Computed values

We ran Boltzmann equation in r2SCAN on Y4NiMn3O12 (P-1) and found that its mode-averaged phonon linewidth normalized by frequency at 300 K with the r2SCAN meta-GGA is 1.9 %. When Ho5Pt2Te2 (Cmcm) (temperature: 300) is calculated with Boltzmann equation in r2SCAN, the mode-averaged phonon linewidth normalized by frequency at 300 K with the r2SCAN meta-GGA is 1.9 % and the fraction of the phonon thermal conductivity carried by interband tunneling at 300 K (r2SCAN BTE) is 12.00 %.